First-principles data

With r2SCAN with HSE06 band edges, we obtain for interstitial S in AgCu<sub>2</sub>PS<sub>4</sub> (space group Pmn2<sub>1</sub>) a (+/0) level relative to the valence band maximum of 0.65 eV, a (+/0) level's depth below the conduction band minimum of 1.77 eV, a (0/2-) level relative to the valence band maximum of 1.93 eV and a (0/2-) level's depth below the conduction band minimum of 0.50 eV.

Calculations on Al on Zn's site in MgZn7O8 (space group Cm) (site 2a at 0.58 0 0.67) with hybrid DFT (HSE06) (remark: further charges may be stable) yield a (+/0) level relative to the valence band maximum of 2.77 eV and a (+/0) level's depth below the conduction band minimum of 0.04 eV.

Calculations on the H interstitial in FrSc(SeO<sub>4</sub>)<sub>2</sub> (space group P-3) with DD-RSH-CAM yield a (+/-) level relative to the valence band maximum of 5.52 eV and a (+/-) level's depth below the conduction band minimum of 3.63 eV.

Calculations on a complex of Al replacing Ga and C replacing N in alpha-GaN with hybrid DFT (HSE06) yield a (3+/0) level relative to the valence band maximum of 0.15 eV, a (3+/0) level's depth below the conduction band minimum of 3.05 eV, a (0/-) level relative to the valence band maximum of 0.83 eV and a (0/-) level's depth below the conduction band minimum of 2.37 eV.

With r2SCAN with HSE06 band edges, we obtain for a S vacancy in Hf<sub>2</sub>N<sub>2</sub>S (space group P-3m1) (remark: further charges may be stable) a (2+/+) level relative to the valence band maximum of 1.21 eV, a (2+/+) level's depth below the conduction band minimum of 0.56 eV, a (+/0) level relative to the valence band maximum of 1.54 eV and a (+/0) level's depth below the conduction band minimum of 0.23 eV.

With hybrid DFT (HSE06), we obtain for a complex of a substitutional S dopant and the Cl interstitial in diamond cubic Si a (+/0) level relative to the valence band maximum of 0.98 eV and a (+/0) level's depth below the conduction band minimum of 0.17 eV.

Calculations on Li on As's site in LiAsSe2 (space group Cc) with hybrid DFT (HSE06) (remark: further charges may be stable) yield a (2+/0) level relative to the valence band maximum of 0.41 eV, a (2+/0) level's depth below the conduction band minimum of 0.88 eV, a (0/2-) level relative to the valence band maximum of 1.01 eV and a (0/2-) level's depth below the conduction band minimum of 0.28 eV.

Calculations on Mg replacing Ga in Zn<sub>3</sub>GaAlSe<sub>6</sub> (space group R3) with r2SCAN with HSE06 band edges (remark: further charges may be stable) yield a (0/-) level relative to the valence band maximum of 0.56 eV and a (0/-) level's depth below the conduction band minimum of 2.02 eV.